First-principles data

Formula, Space group, Theory, Result
BaHSBr, P63mc, the Bethe-Salpeter equation (on r2SCAN's bands), total oscillator strength per unit volume of the lowest-energy bright exciton 0.22 per nm³; singlet–triplet exchange splitting of the lowest exciton 465.5 meV; oscillator strength of the first bright exciton along its strongest polarization direction 0.3 per nm³; lowest singlet exciton binding energy from the Bethe–Salpeter equation 1.316 eV; energy of the first bright exciton relative to the lowest singlet exciton 683 meV
YI3, R-3, the Bethe-Salpeter equation (on r2SCAN's bands), total oscillator strength per unit volume of the lowest-energy bright exciton 1.17 per nm³; singlet–triplet exchange splitting of the lowest exciton 49.3 meV; lowest singlet exciton binding energy from the Bethe–Salpeter equation 0.704 eV; energy of the first bright exciton relative to the lowest singlet exciton 230 meV
RbSb4F13, I4/m, the Bethe-Salpeter equation (on r2SCAN's bands), total oscillator strength per unit volume of the lowest-energy bright exciton 7.81 per nm³; singlet–triplet exchange splitting of the lowest exciton 1386.2 meV; oscillator strength of the first bright exciton along its strongest polarization direction 11.7 per nm³; lowest singlet exciton binding energy from the Bethe–Salpeter equation 1.625 eV; energy of the first bright exciton relative to the lowest singlet exciton 42 meV
Rb2Sn(OH)6, R-3, the Bethe-Salpeter equation (on r2SCAN's bands), total oscillator strength per unit volume of the lowest-energy bright exciton 1.42 per nm³; singlet–triplet exchange splitting of the lowest exciton 341.5 meV; oscillator strength of the first bright exciton along its strongest polarization direction 4.3 per nm³; lowest singlet exciton binding energy from the Bethe–Salpeter equation 0.893 eV; energy of the first bright exciton relative to the lowest singlet exciton 155 meV; offset above S1 of the lowest singlet exciton that is not optically dark 155 meV
CaNH, I4mm, the Bethe-Salpeter equation (on r2SCAN's bands), total oscillator strength per unit volume of the lowest-energy bright exciton 0.68 per nm³; singlet–triplet exchange splitting of the lowest exciton 32.6 meV; lowest singlet exciton binding energy from the Bethe–Salpeter equation 0.250 eV; energy of the first bright exciton relative to the lowest singlet exciton 0.000 meV
KNa4Cl5, P63/mmc, the Bethe-Salpeter equation (on r2SCAN's bands), total oscillator strength per unit volume of the lowest-energy bright exciton 3.96 per nm³; singlet–triplet exchange splitting of the lowest exciton 103.6 meV; oscillator strength of the first bright exciton along its strongest polarization direction 5.9 per nm³; lowest singlet exciton binding energy from the Bethe–Salpeter equation 0.964 eV; energy of the first bright exciton relative to the lowest singlet exciton 27 meV; offset above S1 of the lowest singlet exciton that is not optically dark 27 meV
SbAsO4, P21/m, the Bethe-Salpeter equation (on r2SCAN's bands), total oscillator strength per unit volume of the lowest-energy bright exciton 5.09 per nm³; singlet–triplet exchange splitting of the lowest exciton 438.1 meV; oscillator strength of the first bright exciton along its strongest polarization direction 15.3 per nm³; lowest singlet exciton binding energy from the Bethe–Salpeter equation 0.726 eV; energy of the first bright exciton relative to the lowest singlet exciton 0.000 meV
Sb(SeO3)F, P21/m, the Bethe-Salpeter equation (on r2SCAN's bands), total oscillator strength per unit volume of the lowest-energy bright exciton 1.65 per nm³; singlet–triplet exchange splitting of the lowest exciton 702.3 meV; oscillator strength of the first bright exciton along its strongest polarization direction 4.9 per nm³; lowest singlet exciton binding energy from the Bethe–Salpeter equation 0.758 eV; energy of the first bright exciton relative to the lowest singlet exciton 0.000 meV
K3SbS4, I-43m, the Bethe-Salpeter equation (on r2SCAN's bands), total oscillator strength per unit volume of the lowest-energy bright exciton 2.04 per nm³; singlet–triplet exchange splitting of the lowest exciton 337.1 meV; oscillator strength of the first bright exciton along its strongest polarization direction 2.0 per nm³; lowest singlet exciton binding energy from the Bethe–Salpeter equation 1.057 eV; E(first bright exciton) − E(S1) 459 meV
Hg2SO4, P2/c, the Bethe-Salpeter equation (on r2SCAN's bands), total oscillator strength per unit volume of the lowest-energy bright exciton 2.39 per nm³; singlet–triplet exchange splitting of the lowest exciton 471.3 meV; oscillator strength of the first bright exciton along its strongest polarization direction 7.2 per nm³; lowest singlet exciton binding energy from the Bethe–Salpeter equation 0.511 eV; energy of the first bright exciton relative to the lowest singlet exciton 169 meV
Cs2AuOH, P21/m, the Bethe-Salpeter equation (on r2SCAN's bands), total oscillator strength per unit volume of the lowest-energy bright exciton 1.94 per nm³; singlet–triplet exchange splitting of the lowest exciton 663.0 meV; oscillator strength of the first bright exciton along its strongest polarization direction 5.8 per nm³; lowest singlet exciton binding energy from the Bethe–Salpeter equation 0.776 eV; energy of the first bright exciton relative to the lowest singlet exciton 0.000 meV